We ran r2SCAN on Ba₅BiPo₄O₁₅ in C2/m and found that its formation energy from the elements is -2.0 eV atom⁻¹.
We ran r2SCAN+U on K₄LaNp₃O₁₂ in C2/m and found that its formation energy from the elements is -2.9 eV atom⁻¹.
We ran r2SCAN on TaW₇Si₁₆ in I4/mmm and found that its formation energy from the elements is -0.3 eV atom⁻¹.
We ran r2SCAN on CaPd2Ge2 in I4/mmm and found that its formation energy from the elements is -0.7 eV atom⁻¹.